Computed values

Task: estimate the r2SCAN+D3(BJ)-ATM result for In5Al7Ru4 in Cm.
Answer: E_mix (ref. RuIn3 and RuAl3, both P42/mnm) 41.99 meV/atom

Task: estimate the r2SCAN+rVV10 result for I-42d AgGaTe2(101) on F-43m GaN(110).
Answer: W_sep 0.70 J/m^2, shortest interatomic distance across the interface 1.95 Å and interface dipole Δ 0.16 eV

Q: What does r2SCAN+U shifted to the HSE06 gap give for BaPr2NiO5 in Immm (remark: 4f levels left out)?
A: The absorption threshold for vertical transitions at α = 1 μm⁻¹ is 4.31 eV, the calculated offset of the absorption onset above the band gap is 0.82 eV, the absorption threshold for vertical transitions at α = 10 μm⁻¹ is 4.97 eV, the 589 nm absorption coefficient due to k-conserving transitions is 0.00 per μm and the limiting efficiency of a 0.5-micrometre-thick solar cell based on the direct absorption spectrum is 0.1 %.

Q: What does r2SCAN with HSE06 band edges give for antisite Se on the Zn sublattice in Zn2SeS in P-4m2 (in the growth that favours it most)?
A: The ΔEf(q = +2) with the Fermi energy at the VBM is 1.16 eV, the ΔEf(q = +1) with the Fermi energy at the VBM is 1.34 eV, the ΔEf(q = 0) with the Fermi energy at the VBM is 1.96 eV, the ΔEf(q = -1) with the Fermi energy at the VBM is 3.97 eV and the ΔEf(q = -2) with the Fermi energy at the VBM is 5.99 eV.

Q: What does r2SCAN+rVV10 give for amorphous Si0.81Ba0.19O0.301N1.006 (remark: a learned potential made the glass)?
A: The density is 3.61 g/cc.

Q: What does r2SCAN with HSE06 band edges give for antisite S on the Si sublattice in BeAg2SiS4 in I-4?
A: The (2+/+) charge transition level above the VBM is 0.24 eV, the (2+/+) charge transition level below the CBM is 3.14 eV, the (+/0) charge transition level above the VBM is 0.96 eV, the (+/0) charge transition level below the CBM is 2.42 eV, the (0/−) charge transition level above the VBM is 1.53 eV and the (0/−) charge transition level below the CBM is 1.85 eV.

Task: estimate the r2SCAN meta-GGA result for P2Se2O9 in Cc.
Answer: powder SHG coefficient 3.62 pm/V, largest second-harmonic generation d coefficient for all-parallel polarisations 5.69 pm/V and Miller's ratio 0.138 pm/V

Q: What does HSE06 hybrid DFT give for C5H10F2N2 in C2/c?
A: The calculated smallest direct gap is 6.82 eV and the calculated electronic band gap Eg with SOC included is 6.80 eV.

Q: What does r2SCAN meta-GGA give for CrBeC2 in I-42d?
A: The modulus of rigidity is 56 GPa and the tensile modulus is 152 GPa.

Q: What does LAK give for VNb3Ta2N6 in P-6m2?
A: The calculated band gap is 0.00 eV.

Task: estimate the HSE06 hybrid DFT result for S substituting for Se (4-fold site) in NaSe2 in I-42d (1 in 32) (remark: doubtful: it includes the strain energy of another functional's geometry).
Answer: substitutional energy 0.07 eV

Task: estimate the PET-OMAD-S (machine-learned potential) result for MgHgSn2P4 in I-4.
Answer: Hill-averaged shear modulus GH 28.94 GPa, isotropic Young's modulus in the Voigt–Reuss–Hill (VRH) scheme 74.96 GPa, C11 84.96 GPa, C12 48.76 GPa, C13 48.71 GPa and C33 87.19 GPa